wolframite-type InVO4 [P2/c], Si on V's site
functional: r2SCAN with HSE06 band edges
zero-phonon line for electron capture in charge state 0: 2.11 eV
lattice reorganization energy λ (e⁻ capture, initial q = 0): 0.71 eV
average phonon energy for electron capture in charge state 0: 57 meV
lower bound to the Huang-Rhys S factor for electron capture at a centre in charge state 0: 12.4
classical energy barrier to non-radiative electron capture by the defect in charge state 0: 0.69 eV
PL peak position for radiative electron capture by the 0 charge state: 1.40 eV

ordered CuGaTe<sub>0.5</sub>S<sub>1.5</sub> [C2], vacant S site, site 4c at 0.25 0.28 0.75
functional: r2SCAN with HSE06 band edges
remark: further charges may be stable
ZPL (h⁺ capture at q = -1): 1.36 eV
relaxation energy for hole capture in charge state -1: 0.51 eV
peak photon energy emitted if hole capture by the -1 charge state is radiative: 0.85 eV
emission bandwidth at room temperature for hole capture by a center of charge -1: 0.38 eV